When Y₃Pd₄Ga₂ (C2/m, monoclinic) is calculated with r²SCAN, the g(E_F) is 0.65 per eV per atom. When HfSnS3 (P21/m) is calculated with r²SCAN+rVV10 shifted to the HSE06 gap, the n(0) is 3.04, the clamped-ion dielectric permittivity ε(∞) is 9.22, the real part of the complex refractive index at 589 nm is 3.60, the long-wavelength refractive-index anisotropy is 0.615, the double refraction for 589 nm light is 1.259 and the direct absorption edge (α = 1 μm⁻¹) is 1.53 eV.